DFT results

alpha-sodium monouranate, neutral Na monovacancy, Na-rich; r2SCAN meta-GGA; formation energy without structural relaxation 4.88 eV
Co1 Cr2 Rh1 (I4/mmm); r2SCAN meta-GGA; wavelength of the dip in reflectivity 490 nm; dip reflectivity R_dip 57 %